Computed values

r2SCAN+rVV10 gives Ba6Sb3IBr2 (space group C2/m, #12) a number of 5p electrons per iodine atom in filled states of 5.7, a centroid of the occupied I 5p PDOS (E_VBM = 0) of -3.86 eV, a number of 4p electrons per bromine atom in filled states of 5.8 and a centroid of the occupied Br 4p PDOS (E_VBM = 0) of -4.24 eV.
r2SCAN shifted to the HSE06 gap gives RuAg3Cl2F6 (space group C2/m, #12) a calculated absorption onset energy minus bandgap of 0.15 eV, a direct-transition absorption onset at α = 10 × 10⁴ cm⁻¹ of 1.18 eV, an absorption coefficient at 589 nm from direct transitions of 0.070 per μm and a limiting efficiency of a 0.5-micrometre-thick solar cell based on the direct absorption spectrum of 23.8 %.
DFT-r2SCAN predicts that Ga12PdY3 (space group P4/mmm, #123) has a resistivity × MFP, worst axis of 24.2 ×10⁻¹⁶ Ω m².
r2SCAN+U predicts that Cu3VO3 (space group P-31m) has a net magnetic moment μ of 0.0 Bohr magnetons per atom.
DFT-PBEsol predicts that substitutional Ti on the Pd site in Pd2B (space group Pnnm, #58) (1 of 16 replaced) has an electronic density of states near the Fermi level (within about 0.4 eV) of 0.340 states/eV per atom.
r2SCAN+rVV10 predicts that AgBaSe2 (space group P4/mmm, #123) has a V/N of 29 Å^3/atom.
SOGGA predicts that Sn2CaSe3 (space group Immm, #71) has a heat of formation of -0.9 eV/atom.
r2SCAN+U predicts that Sr2FeHfO6 (space group Fm-3m) has a mean Bader effective charge QB of Sr of 1.64 e, a mean Bader effective charge QB of Fe of 2.00 e, a mean Bader effective charge QB of Hf of 2.62 e and a mean Bader effective charge QB of O of -1.32 e.
r2SCAN+rVV10 with HSE06 band edges gives a Sb monovacancy in orthorhombic antimony selenide (direct coordinates 0.03 0.25 0.17, Wyckoff symbol 4c) (remark: further charges may be stable) a PL FWHM (300 K, hole capture, initial charge 0) of 0.41 eV.
r2SCANh predicts that CsK3Li4Ba2Ni2As4S4 (space group Pmmn) has a V/N of 24 Å^3/atom.
DFT-r2SCAN gives Pt5Rh4Ru (space group P4/mmm, #123) an interband ε2 at 0.5 eV of 161, an interband ε2 at 0.75 eV of 82, an interband ε2 at 1 eV of 58, an interband ε2 at 1.25 eV of 47, an interband ε2 at 1.5 eV of 38 and an interband ε2 at 2 eV of 26.
DFT-HSE06 predicts that a H interstitial defect in rhombohedral boron carbide has a trap level Et − Ev (1+/0) of 2.36 eV and a trap depth Ec − Et (1+/0) of 0.17 eV.
DFT-HSE06 predicts that AgRbCO3 (space group Ibca, #73) has a calculated bandgap energy of 3.9 eV.
DFT-r2SCAN gives a Rh2Si/InP(110) stack an energy per unit interface area of 0.869 J/m2.
r2SCAN+rVV10 predicts that SnBa3S4 (space group Pmm2, #25) has a VB1–VB2 splitting of 1.17 eV.
r2SCAN + spin-orbit coupling predicts that C22H4F10N4O2 (space group P-1) has a spin splitting ΔEVB of 0.00 meV, a valence-band spin-splitting strength αv of 0.00 eV Å, a magnitude of the conduction-band spin splitting of 0.00 meV and a k-linear conduction-band spin-splitting coefficient of 0.00 eV Å.